First-principles data

According to r2SCAN meta-GGA, orthorhombic RuZnCsF6 (Imma, no. 74) has a mh* (∥ b) of 2.5 m0.
At the r2SCAN meta-GGA level, the hexagonal TlTi2C(0001) surface (P63/mmc, no. 194) (Ti-terminated, with C beneath) shows a work function of 4.63 eV.